Calculated properties

Calculations on CrTi2S6 [C2/m] with r²SCAN+rVV10 yield a phonon entropy Sph(50 K) of 13.5 J/(mol K), a phonon entropy Sph(100 K) of 55.8 J/(mol K), a phonon entropy Sph(200 K) of 152.1 J/(mol K), a phonon entropy Sph(298 K) of 226.8 J/(mol K), a phonon entropy Sph(600 K) of 374.4 J/(mol K) and a phonon entropy Sph(1000 K) of 486.9 J/(mol K).
Calculations on TmAgSe₂ [P2₁2₁2₁] with r2SCAN yield a phonon entropy Sph(50 K) of 33.2 J/(mol K), a phonon entropy Sph(100 K) of 78.4 J/(mol K), a phonon entropy Sph(200 K) of 138.8 J/(mol K), a phonon entropy Sph(298 K) of 177.2 J/(mol K), a phonon entropy Sph(600 K) of 245.6 J/(mol K) and a phonon entropy Sph(1000 K) of 296.4 J/(mol K).
Calculations on HfZr₂S₆ [C2/m] with r²SCAN+rVV10 yield a phonon entropy Sph(50 K) of 26.1 J/(mol K), a phonon entropy Sph(100 K) of 76.5 J/(mol K), a phonon entropy Sph(200 K) of 179.1 J/(mol K), a phonon entropy Sph(298 K) of 255.6 J/(mol K), a phonon entropy Sph(600 K) of 404.1 J/(mol K) and a phonon entropy Sph(1000 K) of 516.6 J/(mol K).
With r2SCAN, we obtain for BaTiN₂ [P4/nmm] a phonon entropy Sph(50 K) of 8.8 J/(mol K), a phonon entropy Sph(100 K) of 27.2 J/(mol K), a phonon entropy Sph(200 K) of 62.4 J/(mol K), a phonon entropy Sph(298 K) of 90.8 J/(mol K), a phonon entropy Sph(600 K) of 152.0 J/(mol K) and a phonon entropy Sph(1000 K) of 200.8 J/(mol K).